DFT results

Rb2Nb3Cl9 [C2/m], at 300 K by r2SCAN+rVV10 → cutoff frequency for 50% of the phonon heat transport in 100 nm grains 22 cm^-1, cutoff frequency for 90% of the phonon heat transport in 100 nm grains 78 cm^-1
FeSr2O3Cl [P4/nmm], calculated at 600 K by r2SCAN+U → cutoff frequency for 50% of the phonon heat transport in 100 nm grains 81 cm^-1, cutoff frequency for 90% of the phonon heat transport in 100 nm grains 371 cm^-1
LaHfNbO6 [P-31c], at 600 K by r2SCAN → cutoff frequency for 50% of the phonon heat transport in 100 nm grains 57 cm^-1, cutoff frequency for 90% of the phonon heat transport in 100 nm grains 242 cm^-1
parascandolaite (MgKF3), calculated at 300 K by r2SCAN → cutoff frequency for 50% of the phonon heat transport in 100 nm grains 165 cm^-1, cutoff frequency for 90% of the phonon heat transport in 100 nm grains 329 cm^-1
Mg6SiO8 [Fm-3m], calculated at 600 K by r2SCAN → cutoff frequency for 50% of the phonon heat transport in 100 nm grains 158 cm^-1, cutoff frequency for 90% of the phonon heat transport in 100 nm grains 430 cm^-1
Ca6PtO8 [Fm-3m], at 300 K by r2SCAN → cutoff frequency for 50% of the phonon heat transport in 100 nm grains 102 cm^-1, cutoff frequency for 90% of the phonon heat transport in 100 nm grains 276 cm^-1
W2CrTe2Se4 [Pc], calculated at 300 K by r2SCAN+rVV10 → cutoff frequency for 50% of the phonon heat transport in 100 nm grains 73 cm^-1, cutoff frequency for 90% of the phonon heat transport in 100 nm grains 114 cm^-1
TiSnP2O8 [P21/m], calculated at 300 K by r2SCAN → cutoff frequency for 50% of the phonon heat transport in 100 nm grains 78 cm^-1, cutoff frequency for 90% of the phonon heat transport in 100 nm grains 321 cm^-1
κ-Ga2O3 [Pna21], at 600 K by r2SCAN → cutoff frequency for 50% of the phonon heat transport in 100 nm grains 62 cm^-1, cutoff frequency for 90% of the phonon heat transport in 100 nm grains 283 cm^-1
zinc palladium gallium oxide (ZnPdGaO4) [C2/m], calculated at 300 K by r2SCAN → cutoff frequency for 50% of the phonon heat transport in 100 nm grains 86 cm^-1, cutoff frequency for 90% of the phonon heat transport in 100 nm grains 212 cm^-1
zinc manganese oxide (Zn2Mn3O8) [C2/m], calculated at 600 K by r2SCAN+U → cutoff frequency for 50% of the phonon heat transport in 100 nm grains 87 cm^-1, cutoff frequency for 90% of the phonon heat transport in 100 nm grains 330 cm^-1
PtGe2Te2S2 [C2/m], calculated at 600 K by r2SCAN+rVV10 → cutoff frequency for 50% of the phonon heat transport in 100 nm grains 55 cm^-1, cutoff frequency for 90% of the phonon heat transport in 100 nm grains 128 cm^-1
lanthanum scandium sulfide (La3ScS6) [Pnnm], calculated at 300 K by r2SCAN → cutoff frequency for 50% of the phonon heat transport in 100 nm grains 61 cm^-1, cutoff frequency for 90% of the phonon heat transport in 100 nm grains 149 cm^-1
benitoite (TiBaSi3O9), calculated at 300 K by r2SCAN → cutoff frequency for 50% of the phonon heat transport in 100 nm grains 116 cm^-1, cutoff frequency for 90% of the phonon heat transport in 100 nm grains 362 cm^-1
Ca2Mg(CO3)3 [P31c], at 300 K by r2SCAN → cutoff frequency for 50% of the phonon heat transport in 100 nm grains 84 cm^-1
bismuth magnesium iridium oxide (BiMg2IrO8) [Cmmm], calculated at 300 K by r2SCAN → cutoff frequency for 50% of the phonon heat transport in 100 nm grains 82 cm^-1, cutoff frequency for 90% of the phonon heat transport in 100 nm grains 210 cm^-1